First-principles data

Formula; Symmetry; Functional; Result
InAlB2N4; P3m1; rev-vdW-DF2; "unit cell volume 73.82 Å³; number of formula units Z 1"
johachidolite CaAlB3O7; -; r²SCAN; unit cell volume (Z = 4) 407.5 Å³
BiNi2SnO6; R3; r²SCAN; "unit cell volume (hexagonal axes, 30 atoms) 347.7 Å³; volume per atom 11.59 Å³"
Cs2BaPb2Te4; C2/m; PET-OMat-S (machine-learned potential); "unit cell volume 836.9 Å³; number of atoms in the cell 18"
ScRh4In3; R-3m; HSE06; unit cell volume (hexagonal axes, 24 atoms) 391.3 Å³
Ta2MoCB2; Pm; PBEsol; unit cell volume (6 atoms) 68.54 Å³
IrCo2Ni8; C2/m; PET-OMat-S (machine-learned potential); unit cell volume (Z = 2) 246.3 Å³
Al2PSb; C2/m; r²SCAN; "unit cell volume 156.5 Å³; number of formula units Z 2"
manganese monophosphide; Cmcm; SCAN+rVV10; unit cell volume (8 atoms) 89.41 Å³
Pd12InPb3; Im-3m; LDA; "unit cell volume 507.9 Å³; number of atoms in the cell 32"
Ga2ScB3P6; P3m1; PW91; "unit cell volume 201.0 Å³; number of atoms in the cell 12"
NiGa12O19; C2/m; r²SCAN; "unit cell volume 1331 Å³; number of atoms in the cell 128; volume per atom 10.40 Å³"